Simulation summary

compound  symmetry  case  method  remark  result  experiment
La6P2S3Te  C2/m, No. 12  -  r2SCAN+rVV10  -  permittivity at 633 nm (ε1) 2.1; permittivity at 633 nm (ε2) 1.4  -
GeY2Zn5  Cmcm, No. 63  -  DFT-r2SCAN  -  interband ε2 (3 eV) 17; interband ε2 (5 eV) 8.5  -
Cs2S3Si  C2/m, No. 12  conduction electrons  r2SCAN + SOC  -  highest power factor over relaxation time (300 K) 6.1 ×10¹⁰ W/(m K² s); highest power factor over relaxation time (600 K) 12 ×10¹⁰ W/(m K² s); highest power factor over relaxation time (900 K) 14 ×10¹⁰ W/(m K² s)  -
Ag3Ca4Pd  P4/mmm, No. 123  -  DFT-r2SCAN  -  bulk modulus 44 GPa  -
CaMn2Sb2  P21/m  -  DFT-r2SCAN  doubtful: it relaxed to a cell whose proportions differ from the given one's by over 8%  lowest optical phonon at the zone centre (negative if imaginary) 55.84 cm⁻¹  -
SrTaIr2Al  I-4m2  -  DFT-r2SCAN  -  field gradient Vzz (Sr) 4.49 ×10²¹ V/m²; field gradient's asymmetry (Sr) 0.00; quadrupole coupling size (Sr) 33.1 MHz; highest NQR line (Sr) 5.51 MHz; field gradient Vzz (Ta) 8.74 ×10²¹ V/m²; field gradient's asymmetry (Ta) 0.00  -
AlBiTe  Pnma, No. 62  -  r2SCAN+rVV10  -  formation energy -0.29 eV per atom  -
MnPRh  P-62m, No. 189  -  DFT-r2SCAN  -  formation energy -0.74 eV per atom  -
O3Rb2Sn2  R-3m, No. 166  -  DFT-HSE06  -  calculated least direct gap 1.74 eV; calculated band gap with spin-orbit coupling 1.65 eV; calculated least direct gap with spin-orbit coupling 1.65 eV  -
AgC2O2  P2_1/c, No. 14  -  r2SCAN+rVV10  -  electron effective mass 0.59 electron masses  -
Cs3LiPa3Se8  R-3m, No. 166  -  r2SCAN+rVV10  -  mean Bader charge (Cs) 0.80 e; mean Bader charge (Li) 0.91 e; mean Bader charge (Pa) 2.11 e; mean Bader charge (Se) -1.20 e  -
GeLaRh  P4/nmm, No. 129  -  DFT-HSE06  -  density of states within about 0.2 eV of the Fermi level 0.142 states/eV per atom; shear modulus (Hill average) 43.40 GPa; Young's modulus (Hill average) 104.8 GPa; elastic constant C11 162.0 GPa; elastic constant C12 58.94 GPa; elastic constant C13 37.35 GPa  -
elpasolite CrF6H8N2Na  -  -  r2SCAN+U  -  highest NQR line (H) 0.168 MHz; field gradient Vzz (F) 7.69 ×10²¹ V/m²; field gradient's asymmetry (F) 0.00  -
Rb3Ac2BiS6  C2/m  F on S's site, site 8j at 0.23 0.34 0.71  r2SCAN+rVV10 with HSE06 band edges  -  unpaired electrons (charge +1) 0.00; unpaired electrons (charge 0) 1; unpaired electrons (charge -1) 0.00  -
Ag5Al3  P4/mmm, No. 123  -  PET-OMat-S (machine-learned potential)  doubtful: it relaxed to a cell whose proportions differ from the given one's by over 8%  volume 16.9 Å³ per atom  -
LiZn(CO3)(OH)  Pmn2_1, No. 31  erbium replacing lithium, Δμ at the growth limit of lowest defect ΔHf  r2SCAN with HSE06 band edges  further charges may be stable  formation energy with Fermi level at valence band top (charge +2) -2.84 eV; formation energy with Fermi level at valence band top (charge +1) 1.34 eV; formation energy with Fermi level at valence band top (charge 0) 5.62 eV  -
CdI2-type Br2Co  -  -  HSEsol  -  lattice constant a 3.712 Å; lattice constant c 6.410 Å  a = 3.728 Å (CdI2 type)
Li5N4Re  Pmmn, No. 59  -  r2SCAN shifted to the HSE06 gap  -  refractive index at 589 nm (along a) 2.29; refractive index at 589 nm (along b) 2.34; refractive index at 589 nm (along c) 2.22  -
Mn2O6SnTi  R3, No. 146  -  r2SCAN+U  -  hole mass (in the ab plane) 4.0 m_e; hole mass (along c) 4.1 m_e  -
Zr2Ta4Ni6Al  R-3m  -  DFT-r2SCAN  -  calculated band gap 0.00 eV  -
MgBeTe2  I-42d  -  DFT-r2SCAN  -  volume 27.8 Å³ per atom  -
Sb2O(SO4)2  P41212  (001) surface, ending in O over SbO  DFT-r2SCAN  -  tensile surface stress averaged over directions 0.1 N/m  -
NiPt3Zn4  I4/mmm, No. 139  -  DFT-r2SCAN  -  density 13.80 g/cm³; energy above competing phases 20 meV/atom; cohesive energy 3.97 eV/atom; states at Fermi level 0.25 per eV per atom  -
CuAgIn2S4  I-4  -  DFT-r2SCAN  -  calculated band gap 0.44 eV  -
KRhSe2  R3m, No. 160  -  PET-OMAD-S (machine-learned potential)  -  lowest optical phonon at the zone centre (negative if imaginary) 98.62 cm⁻¹  -
BiKTe2  R-3m, No. 166  at a temperature of 300 K  r2SCAN+rVV10  -  frequency below which heat is carried (50%) 42 cm-1; frequency below which heat is carried (90%) 97 cm-1  -
CuP3Si2  Imm2, No. 44  -  r2SCAN + SOC  The undoped crystal's own electrons and holes change the coefficient by 10 μV/K or more up to 10²⁰ per cm³ at 300 K, up to 10²⁰ at 600 K and up to 10²⁰ at 900 K, and the second set's often at heavier doping and lower temperature too. Those values, of which some even have their sign reversed, hang on the overlap, and on giving electrons and holes the same relaxation time. r2SCAN can close a real gap. HSE06 gives these bands a gap of 0.27 eV  undoped Seebeck coefficient (300 K) -10 μV/K; undoped Seebeck coefficient (600 K) -24 μV/K; undoped Seebeck coefficient (900 K) -39 μV/K  -
P63/mmc TaS2(0001) on Fm-3m CdO(100)  -  -  r2SCAN+rVV10  -  shortest distance across 2.90 Å; interface dipole 1.08 eV  -
Ba2Bi2O7  Imma  -  DFT-HSE06  -  calculated least direct gap 1.69 eV; calculated band gap with spin-orbit coupling 1.46 eV; calculated least direct gap with spin-orbit coupling 1.71 eV  -
La2Rh4ZnSi3  P-4m2  -  DFT-r2SCAN  -  mean Bader basin volume (La) 20.1 Å³; mean Bader basin volume (Rh) 20.2 Å³; mean Bader basin volume (Zn) 13.0 Å³; mean Bader basin volume (Si) 14.4 Å³  -
SrNa2SiTe4  I222  on the lattice of SrAg2SiTe4  PET-OMat-S (machine-learned potential)  -  lowest optical phonon at the zone centre (negative if imaginary) 31.15 cm⁻¹  -
FeLiO10Se4  Pnc2, No. 30  -  r2SCAN+U and HSE06  -  largest shear thickness coupling k2 0.1 %; largest clamped film e31f 0.16 C/m²; largest harvesting figure 0.27 GPa  -